Task: estimate the r2SCAN+rVV10 result for amorphous Ti0.74Hf0.19Ba0.07O1.93 (remark: a learned potential made the glass; this method failed its lab check; its conductivities tend to be low).
Answer: κ_AF(300 K) 0.965 W/m·K and thermal diffusivity α at 300 K 0.377 mm²/s

Task: estimate the DFT-r2SCAN result for cubic LiGdPt4 (F-43m).
Answer: ε_2^inter(0.5 eV) 52, ε_2^inter(0.75 eV) 40, ε_2^inter(1 eV) 36, ε_2^inter(1.25 eV) 38, ε_2^inter(1.5 eV) 32 and ε_2^inter(2 eV) 22

Task: estimate the DFT-HSE06 result for monoclinic Mg3CdZn2Te6 (Cm).
Answer: computed minimum vertical gap between the valence and conduction bands 2.28 eV and bandgap calculated with spin–orbit coupling (SOC) 2.00 eV

Q: What does DFT-r2SCAN give for monoclinic Mg2Ta2O7 (C2/m)?
A: The wavenumber of the lowest-lying optical phonon at the Brillouin zone centre (negative if imaginary) is 27.25 cm-1.

Q: What does DFT-r2SCAN give for hexagonal Ba2In6Ga3 (P-62m)?
A: The modulus of the gallium nuclear quadrupole coupling e²Qq/h is 3.97 MHz and the highest Ga NQR frequency is 2.17 MHz.

Task: estimate the r2SCAN+rVV10 result for triclinic Na7In3Se8 (P-1).
Answer: elastic stiffness constant C24 -0.3 GPa, elastic stiffness constant C25 -2.2 GPa, elastic stiffness constant C26 -2.3 GPa, elastic stiffness constant C34 -2.8 GPa, elastic stiffness constant C35 -1.0 GPa and elastic stiffness constant C36 -1.3 GPa

Task: estimate the r2SCAN with HSE06 band edges result for an interstitial H atom in X1-lutetium oxyorthosilicate (in the growth that favours it most).
Answer: E_f(q = +1, E_F = E_VBM) -1.89 eV and E_f(q = -1, E_F = E_VBM) 6.25 eV

Task: estimate the DFT-r2SCAN result for trigonal BaNbSbO6 (P-31c) (at 300 K).
Answer: lattice thermal conductivity along the a axis 4.5 W/m·K, κ_ph ∥ b 4.5 W/m·K and LTC along the c-axis 2.5 W/m·K